Simulation summary

At the r2SCAN level, Ir substituting for Ni at the NiSi2(001)/Si(001) interface (1.69×10¹⁴ cm⁻²) (remark: an idealized interface; this method failed its lab check) shows an electron barrier of 0.24 eV and a hole barrier of 0.54 eV. At the r2SCAN level, KBaMnH6 (#216) shows a cohesive energy of 2.58 eV/atom and a density of 3.13 g/cm³. At the PBEsol level, InPbI2Br (#8) shows a volume of 39.1 Å³/atom. At the r2SCAN level, Nb4Sn2C (#55) shows a colour CIELAB (L*) of 77, a colour CIELAB (a*) of -2, a colour CIELAB (b*) of 3 and a colour CIELAB (C*) of 4. According to HSE06, CuInAl2Ga2O8 (#44) has a theoretical band gap of 1.27 eV. At the SevenNet-0 (machine-learned potential) level, Na2HOBr (#11) shows a volume of 17.4 Å³/atom. At the r2SCAN+rVV10 with HSE06 band edges level, the R-3m NiBr2 (0001)/R-3m Sb2Te3 (0001) heterojunction shows a valence offset (film less substrate) of -2.23 eV and a conduction offset (film less substrate) of 0.839 eV. At the r2SCAN level, BaSnB12 (#225) shows a shear modulus of 109 GPa, a Young's modulus of 265 GPa, a Poisson ratio of 0.21, a density of 4.23 g/cm³, a hydrostatic bulk modulus of 153 GPa and a universal anisotropy index of 0.99. At the r2SCAN+rVV10 level, Rb8Br5Cl3 (#166) shows an electron density of states mass of 0.40 m_e, an effective density of conduction states at 300 K of 6.3e+18 per cm³, a distance to the next conduction band of 1.01 eV, a hole mass of 6.7 m_e, a hole density of states mass of 7.9 m_e and an effective density of valence states at 300 K of 5.6e+20 per cm³. According to r2SCAN, TiTaGe2Sb2(001) (#99) (outermost layer Sb, subsurface Ti) has a work function of 4.84 eV. According to r2SCAN, AgGaAl (#12) has a field gradient Vzz (Ag) of 1.08 ×10²¹ V/m², a field gradient's asymmetry (Ag) of 0.36, a field gradient Vzz (Ga) of -6.88 ×10²¹ V/m², a field gradient's asymmetry (Ga) of 0.19, a quadrupole coupling size (Ga) of 28.4 MHz and a highest NQR line (Ga) of 14.3 MHz. At the r2SCAN level, Cu3AsS4 (#215) (+3% (111) biaxial strain) shows a density of states within about 0.2 eV of the Fermi level of 0.363 states/eV per atom, an energy relative to the unstrained cell of 14.11 meV/atom and a mean in-plane stress, positive in tension of 3.811 GPa. At the r2SCAN + spin-orbit coupling level, CuSi2P3 (#9) shows a valence spin splitting of 1 meV and a conduction spin splitting of 0.00 meV. At the HSE06 level, BaNd2CoO5 (#71) (remark: 4f levels left out) shows a theoretical band gap of 3.03 eV. According to r2SCAN, Cu2CdGeS2Se2 (#42) has an electron effective mass of 0.10 m_e. At the r2SCAN+U level, Cu2RuO5 (#12) shows an energy above hull of 90 meV/atom and a density of 4.82 g/cm³. At the PBEsol level, Ba2HgO3 (#166) (remark: doubtful: two programs disagree under PBEsol) shows an electron effective mass of 0.73 m_e. According to SevenNet-l3i5 (machine-learned potential), Zr3P2O3 (#63) has a lowest optical phonon at the zone centre (negative if imaginary) of -265.3 cm⁻¹. At the HSEsol level, rock-salt EuS (#225) shows an electronic permittivity of 7.13. In the lab, it shows an electronic permittivity of 4.9 (cubic). According to r2SCAN+U, La3CeO6 (#148) has a shear modulus of 42.4 GPa, a Young's modulus of 114 GPa, a Poisson ratio of 0.34, a density of 5.93 g/cm³, a hydrostatic bulk modulus of 119 GPa and a universal anisotropy index of 0.28. At the r2SCAN level, Co4Sn5 (#11) shows a formation energy of 0.23 eV/atom. According to r2SCAN, Y3Co2Ga3 (#63) has a field gradient Vzz (Co) of 2.71 ×10²¹ V/m², a field gradient's asymmetry (Co) of 0.83, a quadrupole coupling size (Co) of 27.5 MHz and a highest NQR line (Co) of 5.46 MHz. At the optPBE-vdW level, NiSn4 (#69) shows a formation energy of -0.05 eV/atom. At the PBEsol level, MnFeCoPd (I-4m2) (remark: not the ground state) shows a density of 9.844 g/cm³, a mean distance to the nearest neighbour of 2.542 Å, a lattice constant a of 3.605 Å, a lattice constant c of 7.168 Å and a mean distance from the Pd site to its 12 nearest neighbours of 2.544 Å.